DFT results

Co3Fe2Mn in P4mm, #99
functional: DFT-PBEsol
remark: doubtful; another spin order may be lower
total spin moment: 5.17 μB/formula unit

ZrMnAs in Pnma
functional: DFT-PBE
remark: other calculations of this phase find no net moment
magnetic moment: 2.04 μB/formula unit

MnNiSeTe in P3m1
functional: DFT-PBE
remark: another spin order may be lower
net moment: 3.19 μB/formula unit

delafossite copper indium oxide in R-3m, #166
functional: DFT-HSE06
net magnetic moment: 0.00 μB per formula unit

TiIr in Pm-3m
functional: DFT-r2SCAN
magnetic moment: 0.7 μB/formula unit

Hf2O6Te in P-1, #2
functional: r²SCAN+rVV10
total magnetization: 0.00 μB per formula unit

lithium bisulfide (LiSH) in Cc, #9
functional: DFT-r2SCAN
magnetic moment: 0.00 μB per formula unit

PtY in Cmcm, #63
functional: DFT-r2SCAN
total magnetic moment: 0.00 μB/formula unit

Ba3PtAs in P21/c
functional: r²SCAN+rVV10
total magnetic moment: 0.7 μB per formula unit

trinickel tellurate (Ni3TeO6) in Ia-3, #206
functional: DFT-r2SCAN
net moment: 0.00 μB/formula unit

CrMnO2 in I41/amd, #141
functional: AM05
remark: another spin order may be lower
net magnetic moment: 8.49 μB per formula unit

Ba4Ni2O9Zn in P321, #150
functional: r²SCAN+U
net moment m per formula unit: 0.00 μB

CuGa3Gd2 in P3m1, #156
functional: DFT-r2SCAN
total spin moment: 0.00 μB/formula unit

Gd2UO3N2 in R-3m
functional: DFT-r2SCAN
magnetic moment: 0.00 μB/formula unit

Mn7N2Ni in P4/mmm, #123
functional: DFT-r2SCAN
remark: another spin order may be lower
net moment: 21.64 μB/formula unit

BCCaO6Y in P2/c, #13
functional: DFT-r2SCAN
net moment: 0.00 μB/formula unit

triniobium germanide (Nb3Ge) in P42/n, #86
functional: DFT-r2SCAN
total magnetic moment: 0.00 μB per formula unit

FeGa2MnPt4 in P4/mmm, #123
functional: DFT-r2SCAN
magnetic moment: 7.8 μB/formula unit

TlPt2S3 in P-3m1
functional: DFT-r2SCAN
magnetic moment per formula unit: 0.00 μB

CrS8W3 in P-6m2, #187
functional: r²SCAN+rVV10
total spin moment: 0.00 μB/formula unit

PtFe6Ni7 in P4/mmm
functional: DFT-r2SCAN
remark: another spin order may be lower
total spin moment: 22.25 μB/formula unit

Ba2KNb3O9 in P-3m1, #164
functional: DFT-r2SCAN
total spin moment per formula unit: 0.00 μB

Al2GaMoTe6 in C2/m, #12
functional: r²SCAN+rVV10
net moment: 0.00 μB/formula unit

Nb2O7Sn2 pyrochlore
functional: r²SCAN+rVV10
total spin moment per formula unit: 0.00 μB